Simulation summary

Calculations on IrMnO4 (#109) with r²SCAN+U yield a states at Fermi level with spin-orbit coupling of 0.40 per eV per atom.

Calculations on eta-Fe5Si3 with r²SCAN+rVV10 yield a mean energy of a set of vacancies of 1.32 eV.

Calculations on La3SbSe2 (Immm) with r²SCAN+rVV10 yield a mean Bader charge (La) of 1.56 e, a mean Bader charge (Sb) of -1.72 e and a mean Bader charge (Se) of -1.49 e.

Calculations on Au2BaGaMg (#119) with DFT-HSE06 yield a formation energy of -0.6 eV per atom.